{"compound": "MgTiRhGa", "space_group": "#216", "method": "WC", "electron band mass [m_e]": 1.58}
{"compound": "In₃AlP₂As₂", "space_group": "#38", "method": "r2SCAN", "computed direct gap Eg,dir [eV]": 1.000}
{"compound": "FeTa₂Te₆", "space_group": "#12", "method": "r2SCAN+rVV10", "volumetric mass density [g/cm³]": 8.40, "cohesive energy Ec [eV per atom]": 4.36, "N(EF) [per eV per atom]": 0.30}
{"compound": "KCuHfTeSe₂", "space_group": "#63", "method": "HSE06", "computed band-gap energy [eV]": 0.53}
{"compound": "Hf2WIn", "space_group": "P4/mmm", "method": "r2SCAN", "maximum ρλ over the transport axes [×10⁻¹⁶ Ω m²]": 19.0}
{"compound": "Zn₂SeS", "space_group": "#115", "system": "selenium antisite on the zinc site, in the growth limit that most favours this defect", "method": "r2SCAN with HSE06 band edges", "E_form (EF at midgap) [eV]": 1.96}
{"compound": "CuGa₃As₂Te₂", "space_group": "#115", "method": "r2SCAN+rVV10 and r2SCAN", "effective LO phonon energy ħω_LO [meV]": 30}
{"compound": "MnFe2Ni2", "space_group": "R-3m", "system": "(0001) surface, 8.0 Å film", "method": "r2SCAN", "surface energy γ [J/m²]": 2.39}
{"compound": "Nb₅B₃", "space_group": "#38", "method": "r2SCAN", "volumetric mass density [g/cm³]": 7.89, "signed distance to the hull of all other phases (positive above) [meV/atom]": 17, "cohesive energy Ec [eV per atom]": 6.99, "N(EF) [per eV per atom]": 0.36}
{"compound": "1T-ZrS2", "space_group": "P-3m1", "system": "Nb on Zr's site, in the growth that favours it most", "method": "r2SCAN+rVV10 with HSE06 band edges", "formation energy in the +1 charge state with the Fermi level at the valence band maximum [eV]": -0.35, "formation energy in the 0 charge state with the Fermi level at the valence band maximum [eV]": 0.77, "formation energy in the -1 charge state with the Fermi level at the valence band maximum [eV]": 2.17}
{"compound": "Zr₂B", "space_group": "#160", "method": "r2SCAN", "bulk modulus K [GPa]": 123}
{"compound": "La3Ni4P4O2", "space_group": "I4/mmm", "system": "(1013) surface, ending in Ni2P2O over La", "method": "r2SCAN", "vertical relaxation of surface oxygen (negative towards the centre of the slab) [Å]": 0.00}